First-principles data

chalcopyrite-type ZnGeP2 (structure from r2SCAN relaxation) was studied in QSGW with the vertex, where its theoretical least direct gap equals 2.17 eV. Experiment gives ZnGeP2 (I-42d) a smallest direct gap of 2.37 eV (chalcopyrite, 298 K).
Within DFT (r2SCAN), CuMgO2 (Cmme, No. 67) (+1.5% strain applied along the [010] axis) is found to have a volume of 9.4 Å³/atom.